Simulation summary

1. Al$_2$In$_2$P$_3$As (space group #6): PET-OMat-S (machine-learned potential) unit cell volume 193.5 Å³, number of atoms in the cell 8
2. Cu$_2$P (space group #225): PET-OMAD-S (machine-learned potential) unit cell volume 158.3 Å³, number of atoms in the cell 12, volume per atom 13.19 Å³
3. SnRuY$_2$Si (space group #12): r2SCAN unit cell volume 437.6 Å³, number of formula units Z 4, volume per atom 21.88 Å³
4. Al$_5$Ni$_3$FeMg (space group #156): PBE unit cell volume 144.5 Å³, number of formula units Z 1